Simulation summary

tetragonal Ba2NiO4 in I4/mmm
functional: r²SCAN
unit cell volume: 203.7 Å³
number of formula units Z: 2
volume per atom: 14.55 Å³